DFT results

[r2SCAN] ScPtZn11 [C2/m]: plasma energy = 5.15 eV, rms Fermi velocity ⟨v_F²⟩^(1/2) = 6.70 ×10⁵ m/s, ρλ = 13.3 ×10⁻¹⁶ Ω m², lowest Drude plasma frequency = 4.82 eV, maximum plasma frequency = 5.55 eV, product of bulk resistivity and mean free path (ρ0λ) along the optimal axis = 11.8 ×10⁻¹⁶ Ω m²
[r2SCAN] MnRhSn4 [I422]: Vzz at the Sn nucleus = -9.79 ×10²¹ V/m², Sn-site field-gradient asymmetry parameter = 0.26
[r2SCAN] Sc4TiCo5 [P4/mmm], (110) surface: workfunction = 4.12 eV
[r2SCAN] ordered Mg2.5Zn0.5N2 [Pmmn], (0 2 1) slab: surface ionization potential (IP) = 2.56 eV
[r²SCAN+rVV10 with HSE06 band edges] tetragonal ZrSiS (001) on a tetragonal CaMoO4 (001) substrate (remark: this method failed a lab check: a barrier's change between two metals on one substrate): ΦBn = 0.58 eV, ΦBp = 4.24 eV
[r2SCAN] La3Ni4Zn4 [Immm]: imaginary part of the interband dielectric function at 3 eV = 12, imaginary part of the interband dielectric function at 5 eV = 5.3
[r2SCAN] Bi2PdO4 [I4cm]: bulk resistivity times mean free path along the axis where the product is largest = 76.1 ×10⁻¹⁶ Ω m²
[r²SCAN+rVV10] MAX-phase Ti2AlN (0001)/trigonal Si3N4 (10-10): minimum interfacial distance = 2.04 Å, interface dipole Δ = -0.84 eV
[LDA] ScBiO4 [Cmmm], (010) plane strained biaxially by -0.5%: energy relative to the unstrained structure = 0.951 meV atom⁻¹, ⟨σ∥⟩ (tension positive) = -2.466 GPa
[r²SCAN+rVV10] HfNbS3Te [P3m1], ε_[1-100] = +1.5%, uniaxial: V/N = 22.8 A^3/atom
[r2SCAN] Rb5Hg2F12 [C2/m]: first-neighbor distance r(F–F) = 1.96 Å, first-neighbor distance r(Hg–F) = 2.09 Å, first-neighbor distance r(Rb–F) = 2.62 Å
[r²SCAN+U+rVV10] Na6VI8 [Fm-3m]: calculated E_gap = 3.04 eV